- MoB(001) (I4₁/amd)/NdPdBi(100) (F4̄3m): r2SCAN+rVV10 shortest distance across 2.17 Å, interface dipole 0.99 eV
- Y₈Te₄SeS₃ in R3̄m: r2SCAN+rVV10 calculated band gap 0.00 eV
- Ta₄CrSe₄ in Pbam: r2SCAN+rVV10 elastic constant (C44) 16.9 GPa, elastic constant (C55) 18.0 GPa, elastic constant (C66) 10.1 GPa
- VCs₂IBr₅ in I4mm: r2SCAN+U+rVV10 electrons per atom (filled shells, Br 4p) 5.5, band centre from the valence band top (filled shells, Br 4p) -2.01 eV